According to r2SCAN+rVV10, amorphous HfOxNy (N/(N+O) = 0.48) (remark: a learned potential made the glass) has a mean Born charge (Hf) of 4.92 e, a mean Born charge (N) of -3.37 e and a mean Born charge (O) of -2.76 e.